DFT results

Sc2ZrMoO8(100) slab [#65], O termination above O, from the bulk band edges
functional: DFT (r2SCAN)
surface ionization energy: 7.44 eV

europium(II) chloride (EuCl2) [#62], (100) facet, Cl termination above Cl, from the bulk band edges
functional: hybrid DFT (HSE06)
surface ionization energy: 6.46 eV

HgF2 [Fm-3m], (111) surface, ending in F over Hg, from the bulk band edges
functional: hybrid DFT (HSE06)
surface ionization energy: 9.34 eV

Mn3WO6(02-21) slab [#148], O termination above Mn2O, from the bulk band edges
functional: r2SCAN+U
surface ionization energy: 5.13 eV

Li2Cu2TeO6(001) slab [#12], half a plane of Li termination above 2 O, pattern: 2 of 2 that end so, from the bulk band edges
functional: DFT (r2SCAN)
surface ionization energy: 4.32 eV

tetragonal Ru2Ge3(102) slab, Ge termination above Ge and 2 Ru, from the bulk band edges
functional: hybrid DFT (HSE06)
surface ionization energy: 4.16 eV

C4H16I4N2O2Pb(001) slab [#14], H termination above HI, from the bulk band edges
functional: hybrid DFT (HSE06)
surface ionization energy: 5.65 eV

HgZn3Te4 [Pmn21], (010) surface, ending in Zn2Te2 over Te, from the bulk band edges
functional: r2SCAN+rVV10
surface ionization energy: 5.30 eV

stannite silver zinc tin sulfide(101) slab, half a plane of Zn termination above S, from the bulk band edges
functional: hybrid DFT (HSE06)
surface ionization energy: 6.18 eV

CaLaCrWO6(10-1) slab [#7], half a plane of O termination above 2 O, O, CaLaCrW, O and 2 O, from the bulk band edges
functional: hybrid DFT (HSE06)
surface ionization energy: 4.20 eV

boron subphosphide (B6P) [#166], (0001) facet, 3 B termination above P, 3 B and 3 B, from the bulk band edges
functional: DFT (r2SCAN)
surface ionization energy: 6.61 eV

Pb2SeTe [P4/nmm], (101) surface, 8.4 Å film
functional: DFT-PBEsol
surface ionization energy: 4.41 eV

ZnAl2SiN4(110) slab [#31]
functional: DFT (r2SCAN)
surface ionization energy: 5.61 eV

Mg2SeS(110) slab [#122]
functional: DFT (r2SCAN)
surface ionization energy: 6.49 eV

MgRu2O8(001) slab [#1], O termination above O and Ru, from the bulk band edges
functional: r2SCAN+rVV10
surface ionization energy: 6.29 eV

BaAu2O4(101) slab [#88], half a plane of Au termination above Ba, from the bulk band edges
functional: DFT (r2SCAN)
surface ionization energy: 4.51 eV